Simulation summary

r2SCAN+SOC run on LaYCo2Ga2 (P-3m1) finished: orbital moments (spins along a, Co) = 0.089 μB
r2SCAN+SOC run on tetragonal FeCo2RhN (P4/mmm) finished: orbital moments (spins along c, N) = 0.004 μB, orbital moments (spins along a, Co) = 0.059 μB
r2SCAN+SOC run on tetragonal MnCoIr2 (I-4m2) finished: orbital moments (spins along b, Mn) = 0.055 μB, orbital moments (spins along b, Co) = 0.050 μB, orbital moments (spins along c, Mn) = 0.068 μB, orbital moments (spins along c, Co) = 0.053 μB
r2SCAN+SOC run on Ta4FeZn (P4/mcc) finished: orbital moments (spins along c, Fe) = 0.080 μB, orbital moments (spins along a, Fe) = 0.029 μB
r2SCAN+SOC run on tetragonal Ti2FePdBi2 (I-42d) finished: orbital moments (spins along c, Ti) = -0.005 μB, orbital moments (spins along c, Fe) = 0.063 μB, orbital moments (spins along c, Pd) = 0.007 μB, orbital moments (spins along a, Ti) = -0.006 μB, orbital moments (spins along a, Fe) = 0.062 μB, orbital moments (spins along a, Pd) = 0.006 μB
r2SCAN+SOC run on Sc5CoIn4 (P4/mmm) finished: orbital moments (spins along c, Co) = 0.045 μB, orbital moments (spins along a, Co) = 0.054 μB
r2SCAN+SOC run on tetragonal Rb2TcBr5Cl (I4mm) finished: orbital moments (spins along c, Cl) = 0.000 μB, orbital moments (spins along [1 −1 0], Cl) = 0.003 μB
r2SCAN+SOC run on tetragonal Mg4VPt5 (P4/mmm) finished: orbital moments (spins along b, V) = 0.052 μB